DFT results

hexagonal BeO(11-20) on an orthorhombic MgB$_4$(101) substrate, fit 2 by r2SCAN+rVV10 => work of separation (WoS) 1.46 J m⁻², shortest interatomic distance across the interface 1.60 Å, interfacial dipole shift 0.0729 eV